DFT results

With DFT (PBEsol), we obtain for Al6NiPt2 (No. 164) (wavelength: 532, thickness: 10) a minimum plasma energy over polarizations of 6.98 eV, a plasma frequency anisotropy ωp,mid/ωp,max along the principal axes of 1, a spectral reflectance at 532 nm of 54 %, a −Re(ε)/Im(ε) at a wavelength of 532 nm of 0.74, a L* colour parameter of 83 and an a* (+ red, − green) of 7.
With r2SCAN meta-GGA, we obtain for Cu3MgS8 (No. 148) a minimum plasma energy over polarizations of 3.06 eV, a plasma frequency anisotropy ωp,mid/ωp,max along the principal axes of 1, a solar absorptivity of a planar surface of 61 %, a luminous transmittance in daylight (10 nm film) of 84 %, a −Re(ε)/Im(ε) at a wavelength of 633 nm of 0.00 and a spectral reflectance at 633 nm of 7 %.
With r2SCAN meta-GGA, we obtain for P3Se10Tb12 (No. 166) a minimum plasma energy over polarizations of 0.19 eV, a plasma frequency anisotropy ωp,mid/ωp,max along the principal axes of 1, a solar absorptivity of a planar surface of 54 %, a luminous transmittance in daylight (200 nm film) of 8 %, a −Re(ε)/Im(ε) at a wavelength of 555 nm of 0.00 and a spectral reflectance at 555 nm of 11 %.
With r2SCAN meta-GGA, we obtain for Co2I3N5Ti10 (No. 115) (wavelength: 555, thickness: 200) a minimum plasma energy over polarizations of 0.01 eV, a plasma frequency anisotropy ωp,mid/ωp,max along the principal axes of 1, a spectral reflectance at 555 nm of 31 %, a −Re(ε)/Im(ε) at a wavelength of 555 nm of 0.00, a L* colour parameter of 63 and an a* (+ red, − green) of 8.
Calculations on Ba3FeMoO9W (No. 99) (wavelength: 555, thickness: 200) with r2SCAN meta-GGA yield a minimum plasma energy over polarizations of 0.00 eV, a plasma frequency anisotropy ωp,mid/ωp,max along the principal axes of 1, a width of the transparency window above the lowest plasmon of 0.00 eV, a spectral reflectance at 555 nm of 14 %, a −Re(ε)/Im(ε) at a wavelength of 555 nm of 0.00 and a L* colour parameter of 45.
With r2SCAN meta-GGA, we obtain for C4LaSr (No. 13) a minimum plasma energy over polarizations of 2.99 eV, a plasma frequency anisotropy ωp,mid/ωp,max along the principal axes of 1, a solar absorptivity of a planar surface of 57 %, a luminous transmittance in daylight (10 nm film) of 92 %, a −Re(ε)/Im(ε) at a wavelength of 633 nm of 0.10 and a spectral reflectance at 633 nm of 27 %.
Calculations on Sr7LaBi6Br2 (Fm-3m) with r2SCAN+rVV10 yield a minimum plasma energy over polarizations of 2.26 eV, a plasma frequency anisotropy ωp,mid/ωp,max along the principal axes of 1, a solar absorptivity of a planar surface of 67 %, a luminous transmittance in daylight (200 nm film) of 4 %, a −Re(ε)/Im(ε) at a wavelength of 555 nm of 0.00 and a spectral reflectance at 555 nm of 19 %.
With DFT (PBEsol), we obtain for ZnSc8Hf6N15 (C2/m) (wavelength: 633, thickness: 10) a minimum plasma energy over polarizations of 3.76 eV, a plasma frequency anisotropy ωp,mid/ωp,max along the principal axes of 1, a width of the transparency window above the lowest plasmon of 0.39 eV, a spectral reflectance at 633 nm of 14 %, a −Re(ε)/Im(ε) at a wavelength of 633 nm of 0.00 and a L* colour parameter of 43.